Calculated properties

At the r2SCAN with spin–orbit coupling level, mobile electrons in lanthanum fluorocarbonate (La(CO3)F) (space group P-62m) (remark: The electrons are so heavy that they may hop rather than move in bands, which the calculation assumes) shows a highest power factor over relaxation time (300 K) of 3.4 ×10¹⁰ W/(m K² s), a highest power factor over relaxation time (600 K) of 2.6 ×10¹⁰ W/(m K² s) and a highest power factor over relaxation time (900 K) of 1.8 ×10¹⁰ W/(m K² s).

At the HSE06 with spin–orbit coupling level, holes in Hg2CdTeSe2 (space group Cmc21) shows a highest power factor over relaxation time (300 K) of 4.7 ×10¹⁰ W/(m K² s), a highest power factor over relaxation time (600 K) of 13 ×10¹⁰ W/(m K² s) and a highest power factor over relaxation time (900 K) of 24 ×10¹⁰ W/(m K² s).

According to HSE06 with spin–orbit coupling, mobile electrons in magnesium pyrovanadate (Mg2V2O7) (space group C2/c) has a highest power factor over relaxation time (300 K) of 12 ×10¹⁰ W/(m K² s), a highest power factor over relaxation time (600 K) of 14 ×10¹⁰ W/(m K² s) and a highest power factor over relaxation time (900 K) of 13 ×10¹⁰ W/(m K² s).

At the r2SCAN with spin–orbit coupling level, hole transport in carlfriesite (CaTe3O8) shows a highest power factor over relaxation time (300 K) of 26 ×10¹⁰ W/(m K² s), a highest power factor over relaxation time (600 K) of 38 ×10¹⁰ W/(m K² s) and a highest power factor over relaxation time (900 K) of 43 ×10¹⁰ W/(m K² s).

At the HSE06 hybrid DFT level, hole transport in CsTmS2 (space group R-3m) shows a highest power factor over relaxation time (300 K) of 11 ×10¹⁰ W/(m K² s), a highest power factor over relaxation time (600 K) of 32 ×10¹⁰ W/(m K² s) and a highest power factor over relaxation time (900 K) of 57 ×10¹⁰ W/(m K² s).

At the r2SCAN with spin–orbit coupling level, hole transport in galena (lead sulfide) (remark: The undoped crystal's own electrons and holes change the coefficient by 10 μV/K or more up to 10¹⁸ per cm³ at 300 K, up to 10¹⁹ at 600 K and up to 10¹⁹ at 900 K, and the second set's often at heavier doping and lower temperature too. Those values hang on the gap, and on giving electrons and holes the same relaxation time. r2SCAN usually makes a gap too narrow. HSE06 gives these bands a gap of 0.29 eV) shows a highest power factor over relaxation time (300 K) of 14 ×10¹⁰ W/(m K² s), a highest power factor over relaxation time (600 K) of 57 ×10¹⁰ W/(m K² s) and a highest power factor over relaxation time (900 K) of 110 ×10¹⁰ W/(m K² s).

According to r2SCAN with spin–orbit coupling, hole transport in HgZn2S3 (space group Fdd2) has a highest power factor over relaxation time (300 K) of 15 ×10¹⁰ W/(m K² s), a highest power factor over relaxation time (600 K) of 37 ×10¹⁰ W/(m K² s) and a highest power factor over relaxation time (900 K) of 57 ×10¹⁰ W/(m K² s).

At the r2SCAN with spin–orbit coupling level, hole transport in orthorhombic lanthanum scandate shows a highest power factor over relaxation time (300 K) of 16 ×10¹⁰ W/(m K² s) and a highest power factor over relaxation time (900 K) of 27 ×10¹⁰ W/(m K² s).